First-principles data

| formula | symmetry | functional | result |
|---|---|---|---|
| YHfIr2 | P4/mmm | MACE-MPA-0 (machine-learned potential) | elastic tensor component C44 45.42 GPa; ν_VRH 0.381; longitudinal sound speed in the polycrystalline material 3.772 km s⁻¹; transverse elastic wave velocity in the polycrystal 1.657 km s⁻¹; Debye temperature ΘD from the average sound velocity 208.6 K |
| CaY2Ag2Au | I4mm | MACE-MPA-0 (machine-learned potential) | elastic tensor component C44 25.64 GPa; ν_VRH 0.284; longitudinal sound speed in the polycrystalline material 3.446 km s⁻¹; transverse elastic wave velocity in the polycrystal 1.893 km s⁻¹; Debye temperature ΘD from the average sound velocity 216.4 K |
| MnNi2Bi | P4/mmm | PET-OMat-S (machine-learned potential) | elastic tensor component C44 47.89 GPa; highest zone-center phonon frequency of the computed cell 196.7 cm^-1; ν_VRH 0.330; longitudinal sound speed in the polycrystalline material 3.187 km s⁻¹; transverse elastic wave velocity in the polycrystal 1.605 km s⁻¹; Debye temperature ΘD from the average sound velocity 216.9 K |
| pentacopper silicide | P-62m | PET-OMAD-S (machine-learned potential) | elastic tensor component C44 49.36 GPa; ν_VRH 0.349; longitudinal sound speed in the polycrystalline material 5.007 km s⁻¹; transverse elastic wave velocity in the polycrystal 2.413 km s⁻¹; Debye temperature ΘD from the average sound velocity 358.4 K |
| CaCuAs | P63/mmc | PET-OMAD-S (machine-learned potential) | elastic tensor component C44 36.91 GPa; ν_VRH 0.224; longitudinal sound speed in the polycrystalline material 4.983 km s⁻¹; transverse elastic wave velocity in the polycrystal 2.972 km s⁻¹; Debye temperature ΘD from the average sound velocity 364.9 K |
| Cs3TeO4H | P-43m | AM05 | elastic tensor component C44 9.53 GPa; ν_VRH 0.276; longitudinal sound speed in the polycrystalline material 2.649 km s⁻¹; transverse elastic wave velocity in the polycrystal 1.475 km s⁻¹; Debye temperature ΘD from the average sound velocity 161.8 K |
| Mg3SnSe2Te2 | R3m | PET-MAD-S 1.6 (machine-learned potential) | elastic tensor component C44 32.85 GPa; ν_VRH 0.257; longitudinal sound speed in the polycrystalline material 4.300 km s⁻¹; transverse elastic wave velocity in the polycrystal 2.459 km s⁻¹; Debye temperature ΘD from the average sound velocity 278.1 K |